Compound & Symmetry & Method & Result \\
\hline
BaAu & P6₃/mmc, #194 & r2SCAN & cell volume V (Z = 4) 332.7 Å³; volume per atom 41.59 Å³ \\
SnPb₂Si₁₃ & P4̄2m, #111 & MACE-MPA-0 (machine-learned potential) & unit cell volume 376.5 Å³; number of formula units Z 1; volume per atom 23.53 Å³ \\
Ti6MoAlC4 & P-6m2 & r2SCAN & volume of the unit cell 150.5 Å³; number of formula units Z 1 \\
Mg3Nb6O11 & P-3m1 & r2SCAN & volume of the conventional unit cell (20 atoms) 236.6 Å³ \\
BiS2 & C2/m & r2SCAN+D3(BJ) & cell volume V 575.5 Å³; number of formula units Z 8 \\
epsilon-FeSi-type nickel monosilicide & - & PBEsol & volume of the conventional unit cell (Z = 4) 89.12 Å³ \\
Zr₂HfNbO₈ & I4̄2m, #121 & SevenNet-0 (machine-learned potential) & unit cell volume (24 atoms) 275.7 Å³; volume per atom 11.49 Å³ \\
WNiPt₃ & Cm, #8 & PET-OMat-S (machine-learned potential) & volume of the conventional unit cell (Z = 2) 146.6 Å³ \\
ScRhS & F-43m & LDA & conventional cell volume 196.2 Å³; number of formula units Z 4 \\
AgNi₂Co₃ & P4/mmm, #123 & MACE-MPA-0 (machine-learned potential) & cell volume V (6 atoms) 73.04 Å³ \\
YTiPd6 & Pmm2 & HSE12s & volume of the conventional unit cell 128.5 Å³; number of formula units Z 1 \\
PbSn₄SeTe₄ & I4mm, #107 & HISS & unit cell volume 640.0 Å³; number of formula units Z 2 \\